Computed values

DFT-PBEsol run on scandium copper silicide ScCu₂Si₂ (No. 129) finished: unit cell volume (10 atoms) = 142.8 Å³
SOGGA run on IrAlS (Pmn21) finished: unit cell volume (Z = 2) = 94.63 Å³
optB88-vdW run on gold germanide AuGe₄ (No. 68) finished: unit cell volume (Z = 4) = 413.8 Å³
r2SCAN+rVV10 run on perovskite potassium zinc trifluoride (No. 221) finished: unit cell volume = 65.30 Å³, number of formula units Z = 1
DFT-PBEsol run on Ba₂F₈Ge (No. 12) finished: unit cell volume (Z = 2) = 378.0 Å³
DFT-PBEsol run on HfRuIrAl (F-43m) finished: unit cell volume = 241.7 Å³, number of formula units Z = 4, volume per atom = 15.10 Å³
r2SCAN+rVV10 run on titanium nitride Ti₅N₂ (No. 15) finished: unit cell volume (Z = 4) = 365.1 Å³
DFT-HSE06 run on AgCu₂LiSe₄Zr (No. 111) finished: unit cell volume (Z = 1) = 212.0 Å³
DFT-PBEsol run on Zn6SeTe5 (P-4m2) finished: unit cell volume (12 atoms) = 323.2 Å³, volume per atom = 26.94 Å³
SevenNet-0 (machine-learned potential) run on W-Rh compound W₅Rh (No. 123) finished: unit cell volume (Z = 1) = 95.52 Å³
DFT-PBEsol run on Fe-Mn-Co-Al compound FeMn₂CoAl₂ (No. 139) finished: unit cell volume (Z = 4) = 278.4 Å³, volume per atom = 11.60 Å³
r2SCAN+rVV10 run on Ca₂GeI₂Sr (No. 12) finished: unit cell volume = 836.4 Å³, number of atoms in the cell = 24, volume per atom = 34.85 Å³
r2SCAN+rVV10+SOC run on Sn5S2Se3 (I4/mmm) finished: unit cell volume (20 atoms) = 513.4 Å³, volume per atom = 25.67 Å³
optB86b-vdW run on ZrNbAl4 (F-43m) finished: unit cell volume = 399.6 Å³, number of atoms in the cell = 24
r2SCAN+D4 run on dilithium selenide (Li₂Se) (No. 186) finished: unit cell volume (Z = 2) = 103.2 Å³, volume per atom = 17.20 Å³
GFN1-xTB (tight binding) run on Ge₅Si₅Sn₂ (No. 1) finished: unit cell volume = 292.1 Å³, number of atoms in the cell = 12